Computed values

r²SCAN+rVV10 run on monoclinic cesium neodymium holmium telluride (Cs3Nd2HoTe6) (C2/m, no. 12) finished: n(Cs 5p) per atom summed over filled states = 6.0, occupied Cs 5p band centre relative to the VBM = -8.62 eV, n(Nd 5d) per atom summed over filled states = 1.8, n(Ho 5d) per atom summed over filled states = 1.8, n(Te 5s) per atom summed over filled states = 1.7, occupied Te 5s band centre relative to the VBM = -10.09 eV
r2SCAN run on trigonal magnesium mercury sulfide (MgHgS2) (P3m1, no. 156) finished: n(Hg 5d) per atom summed over filled states = 10, occupied Hg 5d band centre relative to the VBM = -6.18 eV, n(S 3p) per atom summed over filled states = 5.3, occupied S 3p band centre relative to the VBM = -2.28 eV
r2SCAN run on orthorhombic Ti-Mo-Sn compound Ti2MoSn (Cmcm, no. 63) finished: n(Sn 5p) per atom summed over filled states = 3.1, EF-referenced center of mass of the occupied Sn 5p partial DOS = -3.29 eV
r2SCAN run on monoclinic Ag-Au-Zn compound Ag5Au4Zn2 (P2/m, no. 10) finished: n(Ag 4d) per atom summed over filled states = 9.9, EF-referenced center of mass of the occupied Ag 4d partial DOS = -4.60 eV, n(Au 5d) per atom summed over filled states = 9.8, EF-referenced center of mass of the occupied Au 5d partial DOS = -4.71 eV, n(Zn 3d) per atom summed over filled states = 10, EF-referenced center of mass of the occupied Zn 3d partial DOS = -7.86 eV
r2SCAN run on monoclinic Ca-Rh-Ag compound Ca8Rh2Ag (Cm, no. 8) finished: n(Rh 4d) per atom summed over filled states = 9.1, EF-referenced center of mass of the occupied Rh 4d partial DOS = -1.83 eV, n(Ag 4d) per atom summed over filled states = 9.9, EF-referenced center of mass of the occupied Ag 4d partial DOS = -4.88 eV
r²SCAN+U+rVV10 run on tetragonal francium manganese chloride (Fr3Mn2Cl7) (I4/mmm, no. 139) finished: n(Mn 3d) per atom summed over filled states = 5.2, occupied Mn 3d band centre relative to the VBM = -2.48 eV, n(Cl 3p) per atom summed over filled states = 5.7, occupied Cl 3p band centre relative to the VBM = -1.59 eV
r2SCAN run on hexagonal Sc4GaC2S (P-6m2, no. 187) finished: n(C 2p) per atom summed over filled states = 3.5, EF-referenced center of mass of the occupied C 2p partial DOS = -1.63 eV, n(S 3p) per atom summed over filled states = 4.8, EF-referenced center of mass of the occupied S 3p partial DOS = -3.69 eV
r²SCAN+rVV10 run on monoclinic cesium zinc oxide (Cs4ZnO3) (P2_1/c, no. 14) finished: n(Cs 5p) per atom summed over filled states = 5.9, occupied Cs 5p band centre relative to the VBM = -8.42 eV, n(Zn 3d) per atom summed over filled states = 9.9, occupied Zn 3d band centre relative to the VBM = -5.03 eV, n(O 2p) per atom summed over filled states = 5.4, occupied O 2p band centre relative to the VBM = -1.02 eV